Computed values

| compound | symmetry | functional | result |
|---|---|---|---|
| tetragonal CoNi | I41/amd | DFT (r2SCAN) | interband ε2 at 3 eV 15; interband ε2 at 5 eV 3.9 |
| YPd9Au2 | P4/mmm | DFT (r2SCAN) | interband ε2 at 0.5 eV 84; interband ε2 at 0.75 eV 56; interband ε2 at 1 eV 40; interband ε2 at 1.25 eV 34; interband ε2 at 1.5 eV 26; interband ε2 at 2 eV 15 |
| orthorhombic GaMgZn14 | Amm2 | DFT (r2SCAN) | interband ε2 at 0.5 eV 82; interband ε2 at 0.75 eV 43; interband ε2 at 1 eV 50; interband ε2 at 1.25 eV 52; interband ε2 at 1.5 eV 62; interband ε2 at 2 eV 44 |
| HfFeIrSn | F-43m | DFT (r2SCAN) | interband ε2 at 0.5 eV 48; interband ε2 at 0.75 eV 26; interband ε2 at 1 eV 19; interband ε2 at 1.25 eV 17; interband ε2 at 1.5 eV 18; interband ε2 at 2 eV 13 |
| orthorhombic AlGaPtRu | Pmmm | DFT (r2SCAN) | interband ε2 at 3 eV 14; interband ε2 at 5 eV 8.2 |
| hexagonal PtSnSr | P-62m | DFT (r2SCAN) | interband ε2 at 0.5 eV 47; interband ε2 at 0.75 eV 22; interband ε2 at 1 eV 26; interband ε2 at 1.25 eV 22; interband ε2 at 1.5 eV 17; interband ε2 at 2 eV 18 |
| orthorhombic Nb3Ni2Ta | Fmm2 | DFT (r2SCAN) | interband ε2 at 0.5 eV 96; interband ε2 at 0.75 eV 72; interband ε2 at 1 eV 58; interband ε2 at 1.25 eV 42; interband ε2 at 1.5 eV 38; interband ε2 at 2 eV 26 |
| Y5TeSe4 | C2/m | r2SCAN+rVV10 | interband ε2 at 0.5 eV 68; interband ε2 at 0.75 eV 25; interband ε2 at 1 eV 11; interband ε2 at 1.25 eV 6.2; interband ε2 at 1.5 eV 4.3; interband ε2 at 2 eV 2.9 |